- CaY2Ag2Au (I4mm, no. 107): r2SCAN lowest optical phonon at the zone centre (negative if imaginary) 32.11 cm⁻¹
- Cd2HgZnS4 (P3m1): Stillinger-Weber (force field) lowest optical phonon at the zone centre (negative if imaginary) 51.16 cm⁻¹
- MgZnPbSnS4 (P2/m, no. 10): CHGNet 0.3.0 (machine-learned potential) lowest optical phonon at the zone centre (negative if imaginary) 23.15 cm⁻¹
- ZrPdNiSi2 (I-4m2, no. 119): SevenNet-0 (machine-learned potential) lowest optical phonon at the zone centre (negative if imaginary) 116.9 cm⁻¹
- BeHg4S5 (I-4, no. 82): PET-OMAD-S+D3(BJ) (machine-learned potential) lowest optical phonon at the zone centre (negative if imaginary) 30.62 cm⁻¹
- LaCuO3 (Ama2, no. 40): revPBE0 lowest optical phonon at the zone centre (negative if imaginary) 108.5 cm⁻¹
- MgTeO4 (I-4, no. 82): MACE-MPA-0+D3(BJ) (machine-learned potential) lowest optical phonon at the zone centre (negative if imaginary) 98.27 cm⁻¹
- BaNi3 (R-3m), +1% uniaxial strain along [0001]: PBEsol lowest optical phonon at the zone centre (negative if imaginary) 47.39 cm⁻¹
- IrN2 (P2_1/c, no. 14), under uniaxial strain of +1.2% in the [010] direction: SevenNet-l3i5 (machine-learned potential) lowest optical phonon at the zone centre (negative if imaginary) 117.1 cm⁻¹
- Cd2OTe (I-42d), +1.5% biaxial strain in the (001) plane: PBEsol lowest optical phonon at the zone centre (negative if imaginary) 40.50 cm⁻¹
- LaCu2InO4 (P-3m1, no. 164), +1.5% (0001) biaxial strain: SevenNet-0 (machine-learned potential) lowest optical phonon at the zone centre (negative if imaginary) 29.02 cm⁻¹
- LiKSO4 (I-4, no. 82): r2SCAN lowest optical phonon at the zone centre (negative if imaginary) -28.31 cm⁻¹, mean electronic relative permittivity 2.038, long-wavelength refractive index (mean over directions) 1.428, birefringence (extraordinary less ordinary index) -0.005 [experimental value: LiKSO4 (II, P63): size of the birefringence 0.0006 (at 546.1 nm); LiKSO4 (P63): refractive index 1.4697 (single crystal, at 656 nm, in the basal plane)]
- NiY2GeO6 (R-3, no. 148): PET-OMat-S (machine-learned potential) lowest optical phonon at the zone centre (negative if imaginary) 93.15 cm⁻¹
- HfZrS2Te2 (P-3m1, no. 164): rVV10 lowest optical phonon at the zone centre (negative if imaginary) 25.56 cm⁻¹
- InAlS3 (R3c): PBEsol lowest optical phonon at the zone centre (negative if imaginary) 85.84 cm⁻¹, mean electronic relative permittivity 8.349, mean lattice thermal conductivity at 300 K 4.034 W/(m K), lattice thermal conductivity across the c axis at 300 K 3.671 W/(m K), lattice thermal conductivity along the c axis at 300 K 4.760 W/(m K), mean lattice thermal conductivity at 300 K with a single isotope of each element 4.042 W/(m K)
- ordered AlAs0.25Sb0.75 (P-4m2, no. 115), under uniaxial strain of +2% in the [100] direction: r2SCAN lowest optical phonon at the zone centre (negative if imaginary) 63.90 cm⁻¹, mean lattice thermal conductivity at 300 K 39.34 W/(m K), lattice thermal conductivity across the c axis at 300 K 43.32 W/(m K), lattice thermal conductivity along the c axis at 300 K 31.37 W/(m K), mean lattice thermal conductivity at 300 K with a single isotope of each element 40.77 W/(m K)
- InBPAs (R3m): PET-OMAD-S (machine-learned potential) lowest optical phonon at the zone centre (negative if imaginary) 36.48 cm⁻¹
- Mg4LaAg (P4/mmm, no. 123), at the lattice parameters of Mg4ScAg: r2SCAN lowest optical phonon at the zone centre (negative if imaginary) 76.17 cm⁻¹
- Nb7Mo (I4/mmm, no. 139): PET-MAD-S 1.6 (machine-learned potential) lowest optical phonon at the zone centre (negative if imaginary) 99.43 cm⁻¹
- Pb4SSe2Te (P-4m2): PBEsol+U+SOC lowest optical phonon at the zone centre (negative if imaginary) -27.49 cm⁻¹
- LaLuO3 (P3m1, no. 156), at p = 6 GPa: PET-OMat-S (machine-learned potential) lowest optical phonon at the zone centre (negative if imaginary) 101.1 cm⁻¹, mean lattice thermal conductivity at 300 K 5.965 W/(m K), lattice thermal conductivity across the c axis at 300 K 5.708 W/(m K), lattice thermal conductivity along the c axis at 300 K 6.479 W/(m K), mean lattice thermal conductivity at 300 K with a single isotope of each element 5.966 W/(m K)
- Mg5Pt3 (Cmmm, no. 65): PBEsol lowest optical phonon at the zone centre (negative if imaginary) 55.80 cm⁻¹
- Ga2Al2N3As (P3m1, no. 156), +3% (0001) biaxial strain: PET-MAD-S 1.6 (machine-learned potential) lowest optical phonon at the zone centre (negative if imaginary) 82.44 cm⁻¹
- Ba2MgIn3 (Cm, no. 8), -1.5% (001) biaxial strain: r2SCAN lowest optical phonon at the zone centre (negative if imaginary) 56.72 cm⁻¹
- YNiGa (P63/mmc): r2SCAN lowest optical phonon at the zone centre (negative if imaginary) 82.09 cm⁻¹
- CuAlCl4 (I-4, no. 82): r2SCAN lowest optical phonon at the zone centre (negative if imaginary) 59.42 cm⁻¹, mean electronic relative permittivity 2.878, long-wavelength refractive index (mean over directions) 1.697, birefringence (extraordinary less ordinary index) 0.037
- TeSe2 (C2, no. 5), under uniaxial strain of +0.8% in the [010] direction: rVV10 (remark: doubtful: it relaxed to a cell whose proportions differ from the given one's by over 8%) lowest optical phonon at the zone centre (negative if imaginary) 101.6 cm⁻¹
- AgZnVO4 (I-4, no. 82), under biaxial strain of +1.6% in the (100) plane, other dimensions fixed: PBEsol lowest optical phonon at the zone centre (negative if imaginary) 51.85 cm⁻¹
- ZrAuGa2 (P4/mmm, no. 123), at p = 1.5 GPa: HISS lowest optical phonon at the zone centre (negative if imaginary) 67.69 cm⁻¹
- NiAgAl4 (P4/mmm): MACE-MPA-0 (machine-learned potential) lowest optical phonon at the zone centre (negative if imaginary) 127.0 cm⁻¹
- GaScIn2N4 (Cm), -2% biaxial strain in the (100) plane: r2SCAN lowest optical phonon at the zone centre (negative if imaginary) 122.2 cm⁻¹
- BI3 (P6_3/m, no. 176), at p = 8 GPa: PET-OMat-S+D3(BJ) (machine-learned potential) lowest optical phonon at the zone centre (negative if imaginary) 41.64 cm⁻¹